Rb₃Ac₂PuSe₆ (No. 12) was studied in r²SCAN+rVV10, where its magnetization M equals 0.42 Bohr magnetons per atom.

Sr₂MnAlTe₅ (No. 36) was studied in r²SCAN+rVV10, where its magnetization M equals 0.44 Bohr magnetons per atom.

YGaMoO6 (P-31c) was studied in DFT-r2SCAN, where its magnetization M equals 0.00 Bohr magnetons per atom.

CsAuNpTe₃ (No. 63) was studied in r²SCAN+rVV10, where its magnetization M equals 0.00 Bohr magnetons per atom.